Computed values

Q: What does DFT (r2SCAN) give for Zr2AlSi (Pmmn)?
A: The unscreened plasma energy of free electrons is 3.52 eV, the least unscreened plasma energy over polarisations is 2.82 eV, the lowest plasmon is 16.84 eV, the sunlight absorbed by an opaque piece is 49 %, the daylight through a 10 nm film is 25 % and the width of hyperbolic range is 0.00 eV.

Q: What does r2SCAN+U give for LiNpBr<sub>5</sub> (C2/c)?
A: The field gradient Vzz (Li) is -0.023 ×10²¹ V/m², the field gradient's asymmetry (Li) is 0.65, the quadrupole coupling size (Li) is 0.022 MHz and the highest NQR line (Li) is 0.012 MHz.

Q: What does optB88-vdW give for neutral magnesium on the palladium site (MgPd) in Mg<sub>3</sub>Pd (P6<sub>3</sub>cm) (24-atom cell, Pd-rich) (remark: doubtful: it includes the strain energy of another functional's geometry)?
A: The defect formation energy is 3.02 eV.

Q: What does DFT (r2SCAN) give for AuSi(001) surface (Cmcm)?
A: The surface energy is 0.92 J/m².

Q: What does DFT (r2SCAN) give for Sr<sub>4</sub>In<sub>3</sub> (R-3)?
A: The resistivity times mean free path along worst axis is 38.0 ×10⁻¹⁶ Ω m².

Task: estimate the r2SCAN+rVV10 result for Ag(111) on Bi2O3(−101) (bismite structure).
Answer: spacing 2.33 Å

Q: What does DFT (r2SCAN) give for Tl<sub>3</sub>Ag(SeO<sub>4</sub>)<sub>2</sub> (P-3m1)?
A: The electron density of states mass is 0.71 m_e, the effective density of conduction states at 300 K is 1.5e+19 per cm³, the distance to the next conduction band is 1.30 eV, the hole mass is 7.1 m_e, the hole density of states mass is 21 m_e and the effective density of valence states at 300 K is 2.4e+21 per cm³.

Task: estimate the DFT (r2SCAN) result for BaAgScS3 (P21/m).
Answer: hole mass (along b) 0.40 m_e, hole mass (at 20° from [101]) 1.7 m_e and hole mass (at 12° from [10−1]) 3.6 m_e

Task: estimate the DFT (r2SCAN) result for Ta<sub>2</sub>TeS<sub>3</sub> (Imm2).
Answer: energy of formation -0.99 eV per atom

Q: What does DFT (r2SCAN) give for ScMo<sub>5</sub> (C2/m)?
A: The shortest distance from Mo to its first shell of neighbours is 2.632 Å and the longest distance from Mo to its first shell of neighbours is 3.340 Å.

Task: estimate the DFT (r2SCAN) result for Ni12ZnSn3 (P4/mmm).
Answer: mean Bader charge (Ni) -0.17 e, mean Bader charge (Zn) 0.31 e and mean Bader charge (Sn) 0.58 e

Task: estimate the DFT (r2SCAN) result for Y6Ir2Ga (Immm).
Answer: electrons per atom (filled shells, Ga 4p) 2.6 and band centre from the Fermi level (filled shells, Ga 4p) -1.64 eV

Q: What does DFT (r2SCAN) give for Ir<sub>2</sub>BiSb<sub>5</sub>(110) surface (C2/m) (remark: on the BiSb2 side of (110), nearest to Ir)?
A: The transition-state energy for splitting H2 in r2SCAN is -0.01 eV.

Q: What does PET-OMAD-S+D3(BJ) (machine-learned potential) give for Zn2Al2Se3Te2 (P-3m1)?
A: The lowest optical phonon at the zone centre (negative if imaginary) is -63.95 cm⁻¹.

Task: estimate the r2SCAN+SOC result for HgCdS<sub>2</sub> (Pmn2<sub>1</sub>) (remark: The undoped crystal's own electrons and holes change the coefficient by 10 μV/K or more up to 10¹⁸ per cm³ at 600 K and up to 10¹⁹ at 900 K, and the second set's often at heavier doping and lower temperature too. Those values, of which some even have their sign reversed, hang on the gap, and on giving electrons and holes the same relaxation time. r2SCAN usually makes a gap too narrow. HSE06 gives these bands a gap of 1.25 eV).
Answer: undoped Seebeck coefficient (a, 600 K) -410 μV/K, undoped Seebeck coefficient (a, 900 K) -272 μV/K, undoped Seebeck coefficient (b, 600 K) -452 μV/K, undoped Seebeck coefficient (b, 900 K) -300 μV/K, undoped Seebeck coefficient (c, 600 K) -461 μV/K and undoped Seebeck coefficient (c, 900 K) -295 μV/K

Task: estimate the hybrid DFT (HSE06) result for CsIr(SO<sub>4</sub>)<sub>2</sub> (P-1).
Answer: volume 15.2 Å³ per atom